DFT results

Sn2GeS4 (P21/m), 119Sn Mössbauer spectrum by r2SCAN+rVV10 => mean isomer shift against CaSnO3 or SnO2 3.63 mm/s
Gd3Sn7 (Cmmm), 119Sn Mössbauer spectrum by r2SCAN => mean isomer shift against CaSnO3 or SnO2 2.26 mm/s